## Sr2Ca2Zn3 (R-3m)
r2SCAN results
principal component of the electric field gradient at the strontium site: -1.56 ×10²¹ V/m²
asymmetry parameter of the electric field gradient at Sr: 0.00
unsigned quadrupole coupling constant (QCC) of Sr: 11.5 MHz
highest ν_NQR(Sr): 1.91 MHz
principal component of the electric field gradient at the calcium site: 1.63 ×10²¹ V/m²
asymmetry parameter of the electric field gradient at Ca: 0.00

## BaIn2As2 (P63/mmc)
r2SCAN+rVV10 results
principal component of the electric field gradient at the barium site: -1.74 ×10²¹ V/m²
asymmetry parameter of the electric field gradient at Ba: 0.00
unsigned quadrupole coupling constant (QCC) of Ba: 9.93 MHz
highest ν_NQR(Ba): 4.97 MHz
principal component of the electric field gradient at the indium site: -10.1 ×10²¹ V/m²
asymmetry parameter of the electric field gradient at In: 0.00

## RbAg2Ca2F7 (C2/m)
r2SCAN results
principal component of the electric field gradient at the rubidium site: -1.82 ×10²¹ V/m²
asymmetry parameter of the electric field gradient at Rb: 0.43
unsigned quadrupole coupling constant (QCC) of Rb: 5.88 MHz
highest ν_NQR(Rb): 3.03 MHz
principal component of the electric field gradient at the silver site: -4.40 ×10²¹ V/m²
asymmetry parameter of the electric field gradient at Ag: 0.59

## LaMg8 (I4/mmm)
r2SCAN results
principal component of the electric field gradient at the lanthanum site: -3.92 ×10²¹ V/m²
asymmetry parameter of the electric field gradient at La: 0.00
unsigned quadrupole coupling constant (QCC) of La: 19.5 MHz
highest ν_NQR(La): 4.18 MHz

## Ca2NiRhZn (Imm2)
r2SCAN results
principal component of the electric field gradient at the calcium site: -2.81 ×10²¹ V/m²
asymmetry parameter of the electric field gradient at Ca: 0.87
unsigned quadrupole coupling constant (QCC) of Ca: 2.77 MHz
highest ν_NQR(Ca): 0.546 MHz
principal component of the electric field gradient at the nickel site: -4.40 ×10²¹ V/m²
asymmetry parameter of the electric field gradient at Ni: 0.33

## VTeSe4 (P-1)
r2SCAN+rVV10 results
principal component of the electric field gradient at the vanadium site: 1.56 ×10²¹ V/m²
asymmetry parameter of the electric field gradient at V: 0.85
unsigned quadrupole coupling constant (QCC) of V: 1.96 MHz
highest ν_NQR(V): 0.388 MHz
principal component of the electric field gradient at the tellurium site: 48.1 ×10²¹ V/m²
asymmetry parameter of the electric field gradient at Te: 0.47

## Mg2CoIrP2 (Ibam)
r2SCAN results
principal component of the electric field gradient at the magnesium site: -1.77 ×10²¹ V/m²
asymmetry parameter of the electric field gradient at Mg: 0.12
unsigned quadrupole coupling constant (QCC) of Mg: 8.52 MHz
highest ν_NQR(Mg): 2.55 MHz
principal component of the electric field gradient at the cobalt site: -1.83 ×10²¹ V/m²
asymmetry parameter of the electric field gradient at Co: 0.11

## Cs2TlVI6 (C2/m)
r2SCAN+U+rVV10 results
principal component of the electric field gradient at the cesium site: -1.32 ×10²¹ V/m²
asymmetry parameter of the electric field gradient at Cs: 0.98
unsigned quadrupole coupling constant (QCC) of Cs: 0.109 MHz
highest ν_NQR(Cs): 0.021 MHz
principal component of the electric field gradient at the thallium site: 2.22 ×10²¹ V/m²
asymmetry parameter of the electric field gradient at Tl: 0.81